Computed values

When Mg$_{3}$Sc (P6$_{3}$/mmc) is calculated with r²SCAN+SOC, the unit cell volume is 182.5 Å³ and the number of formula units Z is 2. We ran MACE-MPA-0 (machine-learned potential) on MgO and found that its unit cell volume is 77.12 Å³ and its number of formula units Z is 4. We ran DFT-LDA on CdPbSe$_{2}$ (R-3m) and found that its unit-cell volume (hexagonal axes) is 291.7 Å³ and its number of atoms in the cell is 12. When rhombohedral As is calculated with GGA-PBEsol, the unit cell volume (hexagonal axes) is 125.3 Å³, the number of atoms in the cell is 6 and the volume per atom is 20.88 Å³. We ran HSE on CrFe$_{3}$O$_{6}$ (Pc) and found that its conventional cell volume is 198.6 Å³ and its number of formula units Z is 2. When BaTiO3 (Amm2) is calculated with GGA-PBEsol, the unit-cell volume is 126.8 Å³ and the number of atoms in the cell is 10. We ran r²SCAN on AlFe$_{2}$Si$_{2}$ (P-3m1) and found that its conventional cell volume is 61.11 Å³ and its number of formula units Z is 1. We ran PET-OMat-S (machine-learned potential) on Rh$_{8}$V (I4/mmm) and found that its cell volume V (18 atoms) is 250.7 Å³ and its volume per atom is 13.93 Å³. We ran GGA-PBEsol on Sr3NCl3 (Pm-3m) and found that its unit cell volume is 181.3 Å³ and its number of formula units Z is 1. We ran GGA-PBEsol on Co2Pd7 (P-31m) and found that its cell volume is 124.3 Å³ and its number of atoms in the cell is 9. We ran GGA-PBEsol on HfTi3O8 (Pm) and found that its cell volume V is 208.9 Å³ and its number of formula units Z is 1. When AsGa$_{2}$Sb$_{5}$Sn$_{2}$Zn$_{2}$ (C2) is calculated with DFT-LDA, the cell volume V is 682.4 Å³ and the number of formula units Z is 2. We ran SCAN on Be$_{3}$HgSe$_{4}$ (P-43m) and found that its unit cell volume (Z = 1) is 158.4 Å³. We ran r²SCAN on W2Rh5Ir (Amm2) and found that its volume of the unit cell is 225.8 Å³, its number of formula units Z is 2 and its volume per atom is 14.11 Å³. We ran r²SCAN+rVV10 on Br$_{6}$NaO$_{2}$W$_{2}$ (Immm) and found that its cell volume is 507.8 Å³ and its number of atoms in the cell is 22. We ran r²SCAN on BeO$_{4}$Y$_{2}$ (I4/mmm) and found that its unit cell volume (14 atoms) is 144.8 Å³ and its volume per atom is 10.34 Å³.